Computed values

* Ga$_{2}$Se$_{5}$ (space group C2/m), ultrathin sheet, layer count 1: r2SCAN+D3(BJ) surface ionisation energy 5.63 eV
* cubic Dy$_{2}$O$_{3}$, (110) slab, top layer DyO$_{2}$, then O, from the bulk band edges: DFT-HSE06 (remark: 4f levels left out) surface ionisation energy 5.99 eV
* BaTi$_{6}$O$_{13}$ (space group P$\bar{1}$), (111) slab, top layer O, then 2 O and Ti, from the bulk band edges: DFT-HSE06 surface ionisation energy 7.84 eV
* BaSrTeSe (space group R3m), (21-34) surface, ending in BaSrTeSe over BaSrTeSe, from the bulk band edges: r2SCAN+rVV10 surface ionisation energy 4.50 eV